Computed values

1. hexagonal Ni3O (P6322): DFT (PBEsol) unit cell volume (8 atoms) 79.39 Å³
2. Sc5CuSe5S3 (Cm): r2SCAN meta-GGA unit-cell volume 645.5 Å³, number of formula units Z 2
3. AlN: N12 unit-cell volume 40.37 Å³, number of atoms in the cell 4
4. tetragonal Zr2GeSiO8 (I-4): rigid-ion Morse (force field) unit-cell volume 246.0 Å³, number of formula units Z 2
5. cubic K2RuSnH6 (Fm-3m): HSE06 hybrid DFT cell volume 512.4 Å³, number of atoms in the cell 40
6. LuCd4O(BO3)3 (Cm): PBE+D3 unit cell volume (36 atoms) 428.8 Å³
7. WTaC2 (Pmm2): PET-MAD-S 1.6 (machine-learned potential) volume of the conventional unit cell (Z = 1) 44.09 Å³
8. HgZnSe2 (R3m): r2SCAN meta-GGA conventional cell volume (hexagonal axes, 12 atoms) 311.6 Å³
9. hexagonal AuCrO2 (P63/mmc): LDA+U (remark: not the ground state) cell volume V 93.69 Å³, number of formula units Z 2
10. orthorhombic Y2FeC4 (Ibam): r2SCAN meta-GGA cell volume 360.6 Å³, number of formula units Z 4
11. monoclinic Ge7Si8TeS32 (P2): r²SCANh volume of the conventional unit cell 1132 Å³, number of formula units Z 1
12. cubic FeCo3 (Pm-3m): DFT (PBE) conventional cell volume 44.46 Å³, number of formula units Z 1
13. tetragonal SrPd2GaSi (P4/nmm): HSE06 hybrid DFT cell volume V 192.7 Å³, number of atoms in the cell 10
14. trigonal InAlTeO6 (P312): r2SCAN meta-GGA volume of the unit cell 99.45 Å³, number of atoms in the cell 9
15. hexagonal Cu6ZnGa (P-6m2): SCAN+rVV10 cell volume V (8 atoms) 93.90 Å³
16. orthorhombic SnHf3O8 (Immm): PET-OMat-S (machine-learned potential) cell volume 304.8 Å³, number of atoms in the cell 24
17. monoclinic In3AlGaP3As2 (Cm): DFT (PBE) cell volume 504.1 Å³, number of formula units Z 2
18. RbBrF6 (R-3m): optB88-vdW unit-cell volume (hexagonal axes) 386.0 Å³, number of atoms in the cell 24, volume per atom 16.08 Å³
19. pyrite-type NiSe2 (Pa-3): optB88-vdW volume of the unit cell (12 atoms) 211.8 Å³
20. tetragonal LaTeI (P4/nmm): WC cell volume 199.1 Å³, number of atoms in the cell 6, volume per atom 33.19 Å³
21. rorisite (CaFCl) (P4/nmm): DFT-LDA volume of the conventional unit cell (Z = 2) 95.06 Å³
22. tetragonal NbCo4Ga3 (I4/mmm): DFT (PBEsol) unit cell volume 193.7 Å³, number of atoms in the cell 16
23. trigonal CaMg2Bi2 (P-3m1): vdW-DF2 unit cell volume 162.2 Å³, number of formula units Z 1
24. cubic Li2PtBi (F-43m): r2SCAN meta-GGA volume of the conventional unit cell (16 atoms) 275.2 Å³